ZrRhCuIn (space group F-43m) by PET-OMAD-S (machine-learned potential) -> unit cell volume 262.1 Å³, number of formula units Z 4
hexagonal diyttrium dioxide sulfide by r2SCAN+rVV10 -> unit cell volume 81.50 Å³, number of formula units Z 1